Calculated properties

formula	symmetry	functional	result
Gd3SiI3	I4132	r²SCAN+rVV10	field gradient Vzz (I) 9.75 ×10²¹ V/m²; field gradient's asymmetry (I) 0.29; quadrupole coupling size (I) 162 MHz; highest NQR line (I) 47.9 MHz
C15H12O4	P21	r²SCAN+rVV10	energy above hull 253 meV/atom; cohesive energy 5.20 eV/atom; density 1.50 g/cm³
Ag3IrBr2F6	C2/m	r2SCAN meta-GGA	mean spins with what they induce (Ir) 1.9 μB
HfCoZn2	Pmmn	r2SCAN meta-GGA	states at the Fermi level per eV per atom of its element (Hf 5d) 0.61; states at the Fermi level per eV per atom of its element (Co 3d) 0.67; states at the Fermi level per eV per atom of its element (Zn 3d) 0.013
CaLaCrVO6	Pc	r²SCAN+U	energy of formation -3.1 eV per atom
SrCaN	C2/m	HSE06 hybrid DFT	computed band gap 0.0 eV
one-dimensional long-period superstructure PdCu3	P4/mmm	r2SCAN meta-GGA	permittivity at 633 nm (ε1) -10; permittivity at 633 nm (ε2) 16
PbSnTe2	R-3m	r²SCAN+rVV10	density 7.32 g/cm³; cohesive energy 3.28 eV/atom